tetragonal Ta2Mn3O8 in I4_1/a, #88 was studied in PBE+U, where its spin moment of Mn equals 4.30 μB.